Calculated properties

DFT-HSE06 predicts that MnCoPd<sub>2</sub>Ni<sub>2</sub> [P2/m, monoclinic] (remark: doubtful) has a unit cell volume (Z = 1) of 81.81 Å³.

SevenNet-0 (machine-learned potential) gives KScTi2O6 [Pmm2] a unit cell volume of 130.1 Å³ and a number of formula units Z of 1.

revTPSS gives ScInN2 [P3m1] a unit cell volume (4 atoms) of 60.73 Å³ and a volume per atom of 15.18 Å³.

r²SCAN+rVV10 gives Mg<sub>4</sub>TiN<sub>4</sub> [Cmcm, orthorhombic] a unit cell volume of 435.2 Å³ and a number of formula units Z of 4.

r²SCAN+rVV10+SOC predicts that Zr<sub>2</sub>MoRu [Fm-3m, cubic] has a unit cell volume (16 atoms) of 282.7 Å³ and a volume per atom of 17.67 Å³.

PET-OMAD-S (machine-learned potential) predicts that zinc-blende AlAs [F-43m] has a unit cell volume of 183.2 Å³ and a number of atoms in the cell of 8.

DFT-r2SCAN predicts that TiOsSb [P31m] has a unit cell volume of 163.8 Å³ and a number of formula units Z of 3.

r²SCAN+rVV10 gives Rh<sub>3</sub>Bi<sub>2</sub> [C2/m, monoclinic] a unit cell volume (10 atoms) of 202.3 Å³.

DFT-r2SCAN gives CaCu<sub>2</sub> [I4/mmm, tetragonal] a unit cell volume of 107.9 Å³, a number of formula units Z of 2 and a volume per atom of 17.99 Å³.

r²SCAN+rVV10 predicts that LaNbS<sub>4</sub> [P2<sub>1</sub>/c, monoclinic] has a unit cell volume of 570.2 Å³, a number of formula units Z of 4 and a volume per atom of 23.76 Å³.

DFT-r2SCAN gives TaNiCu2 [P4mm] a unit cell volume of 51.17 Å³ and a number of atoms in the cell of 4.

DFT-r2SCAN gives InBP<sub>2</sub> [P3m1, trigonal] a unit cell volume of 72.54 Å³ and a number of atoms in the cell of 4.